(110)-oriented TmNi4Au surface (No. 216), terminated by a half-occupied layer of Ni, with TmNi2Au beneath; r2SCAN (remark: 4f moments left out); magnetization integrated within the sphere around each topmost Ni atom 0.62 Bohr magnetons